Simulation summary

Formula, Space group, Method, Result
orthorhombic ruthenium diboride, -, rVV10, volume of the conventional unit cell (Z = 2) 55.10 Å³; volume per atom 9.183 Å³
Na2TlW2Mo2O12, Pmma, r2SCAN, volume of the conventional unit cell (38 atoms) 467.4 Å³